DFT results

formula, space group, system, method, remark, result, expt.
KScO2, "R-3m, rhombohedral", -, DFT-LDA, -, volume 12.9 Å³/atom, -
K2SiSe3, "C2/m, monoclinic", -, hybrid DFT (HSE06), -, calculated band gap 2.80 eV, -
"SnS with 10^18 sodium dopant atoms per cubic centimetre, synthesized at 400 °C with the anion share set to 1", -, -, HSE (33% exact exchange) defect energies in mass action, -, log10 of the holes per cm³ 18.72; log10 of the compensating charge per cm³ 12.22; log10 of the solubility per cm³ 19.45; supersaturation -0.300 eV, -
Na3AgLi4S4, "P-43m, cubic", -, DFT (PBE), -, longitudinal speed of sound in a polycrystal 4.845 km/s; transverse speed of sound in a polycrystal 2.388 km/s; elastic Debye temperature 297.1 K, -
ScVSb, Cmcm, -, r2SCAN+rVV10, the magnetic order is undecided, largest atomic moment 1.62 μB; magnetisation 0.13 T; size of the spin polarisation at Fermi level 8 %, -
Na2ReCl6, "P-1, triclinic", -, r2SCAN+rVV10, -, density 3.53 g/cm³; energy above competing phases 100 meV/atom; cohesive energy 3.41 eV/atom, -
ZnHf2N3, "R3m, rhombohedral", -, DFT (PBEsol), -, formation energy -1.30 eV/atom, -
Mg3H2Cl4, "I4/mmm, tetragonal", "(100)-oriented surface, 14.6 Å slab", DFT (PBEsol), -, surface energy 0.17 J/m2, -
HfNBr, "P4/nmm, tetragonal", -, hybrid DFT (HSE06), -, calculated least direct gap 3.71 eV, -
AgHgNO3, "Imm2, orthorhombic", -, DD-r2SCANH with spin-orbit coupling, -, calculated band gap 3.04 eV, -
AlGa2P2As, "I-4m2, tetragonal", -, PBE+D3(BJ), -, hole mass (harmonic mean over directions) 0.223 m_e, -
Na4CuAgAs2, "Pmma, orthorhombic", -, "r2SCAN+rVV10, averaged at 300 K", -, mean hole mass 0.37 mₑ, -
Ti3V2Sn3, "P63/mcm, hexagonal", -, DFT (r2SCAN), -, density 6.85 g/cm³; cohesive energy 4.44 eV/atom; states at Fermi level 0.49 per eV per atom, -
Tl2Sn2S5, "R3, rhombohedral", -, DFT (r2SCAN), -, formation energy -0.45 eV/atom, -
Se, "Pmma, orthorhombic", -, r2SCAN+D3(BJ), -, density of states within about 0.4 eV of the Fermi level 0.481 states/eV per atom, -
AgI, F-43m, -, hybrid DFT (HSE06), -, calculated least direct gap 2.50 eV; calculated band gap with spin-orbit coupling 2.23 eV, band gap 2.8 eV (zincblende)
LaCuZnP2, "P3m1, trigonal", -, DFT (r2SCAN), -, volume 19.3 Å³/atom, -
Si9C6N4, "Cm, monoclinic", -, DFT (PBE), -, volume 10.7 Å³/atom, -
Li2CuSb, "F-43m, cubic", uniaxially strained by +2% along [111], DFT (PBEsol), -, "hole mass (harmonic mean over directions) 0.139 m_e; energy relative to the unstrained cell 2.360 meV/atom; uniaxial stress, positive in tension 2.564 GPa", -
NbMo, "Pm-3m, cubic", "m/n superlattice, m = 1, n = 1", DFT (PBE), -, bulk modulus 217 GPa, -
TaVC2, "R3m, rhombohedral", -, PET-OMat-S (machine-learned potential), -, lowest optical phonon at the zone centre (negative if imaginary) 115.9 cm⁻¹, -
TaMoCN, P3m1, -, DFT (PBE), -, density 11.73 g/cm³; energy above competing phases 69 meV/atom; cohesive energy 7.46 eV/atom; states at Fermi level 0.14 per eV per atom, -
BaPtS2, "Cmcm, orthorhombic", temperature: 300, Boltzmann equation in PET-MAD (on a structure that the potential relaxed and DFT didn't), -, "mean lattice thermal conductivity at 300 K by the Boltzmann equation in a learned potential 1.60 W/(m K); lattice thermal conductivity in its best direction at 300 K by the Boltzmann equation in a learned potential 2.30 W/(m K); lattice thermal conductivity in its worst direction at 300 K by the Boltzmann equation in a learned potential 1.10 W/(m K); ratio of the best direction's lattice thermal conductivity to the worst's at 300 K by the Boltzmann equation in a learned potential 2.17; mean lattice thermal conductivity with one isotope of each element at 300 K by the Boltzmann equation in a learned potential 1.60 W/(m K); mean width of the phonons, as a share of their frequency, at 300 K by the Boltzmann equation in a learned potential 3.6 %", -
AgS2, Pnnm, -, DFT (r2SCAN), -, width of the clear window above the lowest plasmon 0.00 eV; width of the hyperbolic range of photon energy 0.00 eV; chroma C* 45; lightness L* 47; redness a* 40; yellowness b* 20, -